First-principles data

According to r2SCAN meta-GGA, a dilute Sn impurity in cubic Mo7SnW24 (Fm-3m) (remark: with the Sn on W) has a solution energy E_sol of the solute of 1.33 eV, a dopant solution energy at the solubility limit of 1.33 eV, a volume change per dopant atom of 3.6 Å3 and a solute-vacancy binding energy of 0.75 eV.
According to r2SCAN meta-GGA, a dilute Mn solute in W5MnB18 (P3m1) has a solution energy E_sol of the solute of 0.21 eV, a dopant solution energy at the solubility limit of 1.31 eV and a volume change per dopant atom of -2.4 Å3.